First-principles data

DFT (PBEsol) run on Au2ZrCl6 (P-3m1, #164) finished: mean electronic relative permittivity = 4.294, long-wavelength refractive index (mean over directions) = 2.072
r2SCAN+D4 run on Cs4RbCuO2Te (P4/mmm, #123) (remark: doubtful) finished: mean electronic relative permittivity = 3.432, long-wavelength refractive index (mean over directions) = 1.853
DFT (PBEsol) run on SrTaNO2 (I4cm, #108) (remark: doubtful) finished: mean electronic relative permittivity = 6.378, mean lattice thermal conductivity at 300 K = 7.766 W/(m K), lattice thermal conductivity across the c axis at 300 K = 8.025 W/(m K), lattice thermal conductivity along the c axis at 300 K = 7.247 W/(m K), mean lattice thermal conductivity at 300 K with a single isotope of each element = 7.779 W/(m K), long-wavelength refractive index (mean over directions) = 2.526
DFT (PBEsol) run on InBPSb (R3m, #160) (remark: doubtful) finished: mean electronic relative permittivity = 13.67, long-wavelength refractive index (mean over directions) = 3.697
r2SCAN+D4 run on BaSrAl2Ga2O8 (P-3) finished: mean electronic relative permittivity = 3.076, long-wavelength refractive index (mean over directions) = 1.754, birefringence (extraordinary less ordinary index) = -0.044
DFT (PBEsol) run on KVCl6 (R-3, #148), in the RbVCl6 lattice (remark: doubtful) finished: mean electronic relative permittivity = 5.725, long-wavelength refractive index (mean over directions) = 2.393
DFT (PBEsol) run on CaGa2SiP4 (I-42m, #121) (remark: doubtful) finished: mean electronic relative permittivity = 11.29, long-wavelength refractive index (mean over directions) = 3.360
DFT (LDA) run on KRbAg2O4 (Amm2, #38) finished: mean electronic relative permittivity = 4.039, long-wavelength refractive index (mean over directions) = 2.010
EV93 run on ZnV2O6 (C2, #5), [010], [001] shear strain component = +5.4% finished: mean electronic relative permittivity = 4.411, long-wavelength refractive index (mean over directions) = 2.100
DFT (PBEsol) run on LiCdInSe3 (Cm, #8), -1.2% (001) biaxial strain (remark: doubtful) finished: mean electronic relative permittivity = 6.647, long-wavelength refractive index (mean over directions) = 2.578
DFT (PBEsol) run on Cs2KTl3I6 (Cm, #8) finished: mean electronic relative permittivity = 4.088, long-wavelength refractive index (mean over directions) = 2.022
r2SCAN+D3(BJ)-ATM run on SiCN2 (Pmn21, #31), +3% (001) biaxial strain finished: mean electronic relative permittivity = 5.198, long-wavelength refractive index (mean over directions) = 2.280
DFT (r2SCAN) run on Ca3PbS4 (P4/mmm, #123), at 8 gigapascals (remark: doubtful: two programs disagree under PBEsol) finished: mean electronic relative permittivity = 7.441, long-wavelength refractive index (mean over directions) = 2.728
HLE16 run on Ca2LaNbO6 (I4/m, #87) finished: mean electronic relative permittivity = 4.586, long-wavelength refractive index (mean over directions) = 2.142, birefringence (extraordinary less ordinary index) = 0.066
DFT (PBEsol) run on wurtzite GaP (P63mc, #186), -1.5% (10-10) biaxial strain (remark: doubtful) finished: mean electronic relative permittivity = 10.30, long-wavelength refractive index (mean over directions) = 3.209 [expt.: unstrained GaP (F-43m): electronic permittivity 9.1 (optical dielectric constant), refractive index 3.31]
DFT (PBEsol) run on SbSAt (P21/m, #11) (remark: doubtful) finished: mean electronic relative permittivity = 11.02, long-wavelength refractive index (mean over directions) = 3.320
DFT (PBEsol) run on tetragonal perovskite SnTiO3 finished: mean electronic relative permittivity = 7.000, long-wavelength refractive index (mean over directions) = 2.646
DFT (r2SCAN) run on LaAlO3 (Imma, #74), in the YAlO3 lattice finished: mean electronic relative permittivity = 4.449, long-wavelength refractive index (mean over directions) = 2.109 [expt.: unstrained LaAlO3 (phase not stated): electronic permittivity 4, refractive index 4.98 (at 299792 nm, at 1 THz)]